{"compound": "GaPt2Mg3Ca2", "space_group": "Cm", "method": "DFT (r2SCAN)", "unit cell volume [Å³]": 347.7, "number of atoms in the cell": 16, "volume per atom [Å³]": 21.73}
{"compound": "CdBiO2Br", "space_group": "Cmcm", "method": "r2SCAN+rVV10", "unit cell volume [Å³]": 378.0, "number of atoms in the cell": 20, "volume per atom [Å³]": 18.90}
{"compound": "Zn2Li3CsSe4", "space_group": "I-4m2", "method": "DFT (r2SCAN)", "unit cell volume [Å³]": 465.0, "number of formula units Z": 2, "volume per atom [Å³]": 23.25}
{"compound": "half-Heusler hafnium nickel tin", "space_group": "F-43m", "method": "DFT (PBE)", "unit cell volume (Z = 4) [Å³]": 229.6}
{"compound": "Pb2(BO3)Br", "space_group": "P321", "method": "hybrid DFT (HSE06)", "unit cell volume [Å³]": 148.6, "number of atoms in the cell": 7}
{"compound": "NbWCSi", "space_group": "R3m", "method": "DFT (r2SCAN)", "unit cell volume (hexagonal axes, Z = 3) [Å³]": 163.7}
{"compound": "Rh5Y4Ca", "space_group": "P4/mmm", "method": "SevenNet-0 (machine-learned potential)", "unit cell volume (10 atoms) [Å³]": 204.5}
{"compound": "InLi2N", "space_group": "Cmcm", "method": "DFT (PBE)", "unit cell volume [Å³]": 218.1, "number of formula units Z": 4, "volume per atom [Å³]": 13.63}